Computed values

With the Bethe-Salpeter equation for an X-ray absorption spectrum (on r²SCAN's bands), we obtain for SbNOF6 [P1] an O K-edge XANES first-peak cross section (BSE) of 9.79 Mb.